formula; space group; case; theory; remark; result
YPt2O6; P-31m; -; r2SCAN; -; "field gradient Vzz (Y) -4.25 ×10²¹ V/m²; field gradient's asymmetry (Y) 0.00; field gradient Vzz (O) -11.7 ×10²¹ V/m²; field gradient's asymmetry (O) 0.51; quadrupole coupling size (O) 7.27 MHz; highest NQR line (O) 2.08 MHz"
tetragonal MgGa2GeN4; I-42m; holes; r2SCAN with spin–orbit coupling; -; "highest power factor over relaxation time (300 K) 27 ×10¹⁰ W/(m K² s); highest power factor over relaxation time (600 K) 68 ×10¹⁰ W/(m K² s); highest power factor over relaxation time (900 K) 95 ×10¹⁰ W/(m K² s)"
Mg7S2Se2Te3; C2/m; -; PBEsol; without LO-TO splitting; top optical phonon 298 cm⁻¹
tetragonal SrAg2GaSi; I4mm; -; r2SCAN; -; "shear modulus 34.6 GPa; Young's modulus 89.1 GPa; Poisson ratio 0.29; density 6.36 g/cm³; hydrostatic bulk modulus 70.0 GPa; universal anisotropy index 0.47"